DFT results

compound	space group	system	functional	least direct gap by G0W0 from HSE06 [eV]	excess of the least direct gap over the band gap by G0W0 from HSE06 [eV]
triclinic Br2CdCl3	P1, triclinic	start: HSE06	G0W0 from HSE06	3.89	0.01